Computed values

CoTcB2 in Pnma / r2SCAN / atomic volume: 8.9 Å^3/atom